Calculated properties

[r2SCAN+rVV10] kesterite Cu2ZnGeS4 [I-4]: bulk modulus = 87 GPa
[r2SCAN] ZrNb2Si2 [#127]: mean Bader basin volume (Zr) = 14.8 Å³, mean Bader basin volume (Nb) = 16.3 Å³, mean Bader basin volume (Si) = 18.0 Å³